Formula	Symmetry	Method	Result
Hf3CrPt12	P4/mmm	r²SCAN	energy above hull (E_hull) 1 meV/atom; cohesion energy 6.62 eV/atom; DOS at the Fermi level 0.54 per eV per atom; bare Sommerfeld coefficient 20.3 mJ/(mol K²); ρ_calc 19.23 g/cm3; formation energy with SOC -0.919 eV/atom
AlTi₅Zn₂	I4/mmm	r²SCAN	energy above hull (E_hull) 13 meV/atom; cohesion energy 4.01 eV/atom; DOS at the Fermi level 0.63 per eV per atom; bare Sommerfeld coefficient 11.92 mJ/(mol K²); ρ_calc 5.13 g/cm3
HfSi₄Zr₃	Pm	r²SCAN	energy above hull (E_hull) 1 meV/atom; cohesion energy 6.21 eV/atom; DOS at the Fermi level 0.21 per eV per atom; bare Sommerfeld coefficient 4.00 mJ/(mol K²); ρ_calc 6.71 g/cm3; formation energy with SOC -0.949 eV/atom
LaPt3In2	Pnma	r²SCAN	energy above hull (E_hull) 0.0 meV/atom; cohesion energy 5.19 eV/atom; DOS at the Fermi level 0.34 per eV per atom; bare Sommerfeld coefficient 4.80 mJ/(mol K²); ρ_calc 13.04 g/cm3; formation energy with SOC -0.862 eV/atom
HfSi₂Ti	Pmc2₁	r²SCAN	energy above hull (E_hull) 29 meV/atom; cohesion energy 5.90 eV/atom; DOS at the Fermi level 0.22 per eV per atom; bare Sommerfeld coefficient 2.12 mJ/(mol K²); ρ_calc 7.37 g/cm3; formation energy with SOC -0.802 eV/atom
MgPt₆Zn	P4/mmm	r²SCAN	energy above hull (E_hull) 0.0 meV/atom; cohesion energy 5.16 eV/atom; DOS at the Fermi level 0.93 per eV per atom; bare Sommerfeld coefficient 17.60 mJ/(mol K²); ρ_calc 17.48 g/cm3; formation energy with SOC -0.467 eV/atom
RhYZr	Pmmn	r²SCAN	energy above hull (E_hull) 85 meV/atom; cohesion energy 5.66 eV/atom; DOS at the Fermi level 0.74 per eV per atom; bare Sommerfeld coefficient 5.25 mJ/(mol K²); ρ_calc 7.01 g/cm3
RuZr₅	P4/mmm	r²SCAN	energy above hull (E_hull) 45 meV/atom; cohesion energy 5.99 eV/atom; DOS at the Fermi level 0.94 per eV per atom; bare Sommerfeld coefficient 13.38 mJ/(mol K²); ρ_calc 7.26 g/cm3
Au6ZnGa2	C2/m	r²SCAN	energy above hull (E_hull) 79 meV/atom; cohesion energy 3.17 eV/atom; DOS at the Fermi level 0.26 per eV per atom; bare Sommerfeld coefficient 5.49 mJ/(mol K²); ρ_calc 13.59 g/cm3; formation energy with SOC -0.092 eV/atom
Mn₂O₆Y	P3̄1m	r²SCAN+U	energy above hull (E_hull) 76 meV/atom; DOS at the Fermi level 0.69 per eV per atom; bare Sommerfeld coefficient 14.58 mJ/(mol K²); ρ_calc 4.82 g/cm3
Ti8CrGe2	Immm	r²SCAN	energy above hull (E_hull) 100 meV/atom; cohesion energy 4.70 eV/atom; DOS at the Fermi level 0.57 per eV per atom; bare Sommerfeld coefficient 14.9 mJ/(mol K²); ρ_calc 5.45 g/cm3
MgPtSi	Pnma	r²SCAN	energy above hull (E_hull) 2 meV/atom; cohesion energy 4.79 eV/atom; DOS at the Fermi level 0.27 per eV per atom; bare Sommerfeld coefficient 1.89 mJ/(mol K²); ρ_calc 8.56 g/cm3; formation energy with SOC -0.759 eV/atom
Ge₂LaNiRh	P4/nmm	r²SCAN	energy above hull (E_hull) 0.0 meV/atom; cohesion energy 5.22 eV/atom; DOS at the Fermi level 0.38 per eV per atom; bare Sommerfeld coefficient 4.45 mJ/(mol K²); ρ_calc 8.38 g/cm3
CuPd₆Zn₂	Fmmm	r²SCAN	energy above hull (E_hull) 5 meV/atom; cohesion energy 3.84 eV/atom; DOS at the Fermi level 0.39 per eV per atom; bare Sommerfeld coefficient 8.37 mJ/(mol K²); ρ_calc 10.9 g/cm3
As₂BaCaPd₂	P3̄m1	r²SCAN	energy above hull (E_hull) 7 meV/atom; cohesion energy 4.07 eV/atom; DOS at the Fermi level 0.66 per eV per atom; bare Sommerfeld coefficient 9.30 mJ/(mol K²); ρ_calc 6.31 g/cm3
Au₄Ge₂Zr₃	P6̄2m	r²SCAN	energy above hull (E_hull) 44 meV/atom; cohesion energy 4.89 eV/atom; DOS at the Fermi level 0.41 per eV per atom; bare Sommerfeld coefficient 8.73 mJ/(mol K²); ρ_calc 11.98 g/cm3; formation energy with SOC -0.640 eV/atom